Simulation summary

With HSE06 + spin-orbit coupling, we obtain for the Al0.6875Ga0.3125As0.1875Sb0.8125–InAs heterointerface on InAs(001) an electron barrier from the first layer into the second of -1.332 eV, a hole barrier from the first layer into the second of 0.252 eV, a calculated first layer's gap of 1.379 eV and a calculated second layer's gap of 0.300 eV.

With GW (G0W0@r2SCAN), we obtain for alpha-W2La2O9 a calculated least direct gap of 4.93 eV, a quasiparticle weight at valence top of 0.75, a quasiparticle weight at conduction bottom of 0.80, a calculated band gap with spin-orbit coupling of 4.90 eV and a calculated least direct gap with spin-orbit coupling of 4.90 eV.

With HSE06, we obtain for SnBa2SbS5 (space group #36) a calculated band gap of 0.0 eV.

Calculations on FeLi2Cs2O4 (space group #2) with r2SCAN+U yield an electron mass (at 5° from a) of 13 m_e and an electron mass (at 9° from [01−1]) of 27 m_e.

Calculations on a neutral Se vacancy in Ag2B2SeS3 (space group C2) (Se-rich) with r2SCAN (remark: ends as Ag on Se's site beside a vacancy of Ag) yield a unrelaxed formation energy of 3.97 eV and a change of net moment of 0.0 μB.

With r2SCAN+rVV10, we obtain for CaLaAgTe3 (space group P21/m) an electron density of states mass of 0.54 m_e, an effective density of conduction states at 300 K of 9.9e+18 per cm³, a distance to the next conduction band of 0.27 eV, a hole mass of 0.62 m_e, a hole density of states mass of 1.4 m_e and an effective density of valence states at 300 K of 4.1e+19 per cm³.

Calculations on VFeO3 (space group #148) with r2SCAN+U yield a volume of 10 Å³/atom.

With r2SCAN, we obtain for the (001) surface of Zn2PdY (space group #63) (Zn-terminated, with YPd beneath) an outer atoms move out from slab middle (Zn) of -0.08 Å.

With vdW-DF3-opt2, we obtain for fluorite-type NiSi2 (remark: without LO-TO splitting) a highest zone-center phonon of 323 cm-1.

With r2SCAN, we obtain for SrCoGe3 (space group I4mm) a colour CIELAB (L*) of 77, a colour CIELAB (a*) of 0.00, a colour CIELAB (b*) of -1 and a colour CIELAB (C*) of 1.

With r2SCAN+U, we obtain for MnSrF4 (space group #140) an electron density of states mass of 0.60 m_e, an effective density of conduction states at 300 K of 1.2e+19 per cm³, a distance to the next conduction band of its spin of 1.26 eV, a hole mass of 9.9 m_e, a hole density of states mass of 11 m_e and an effective density of valence states at 300 K of 8.7e+20 per cm³.

With r2SCAN, we obtain for S substituting for Ge at the TiGe2(010)/Ge(001) interface (1.24×10¹⁴ cm⁻²) (remark: the contact is strongly strained; an idealized interface; this method failed its lab check) an energy relative to the main interface site (in place of Ge, in the third atomic layer of TiGe2) of 0.60 eV and an energy relative to the main interface site (in place of Ge, in the interior of TiGe2) of 1.16 eV.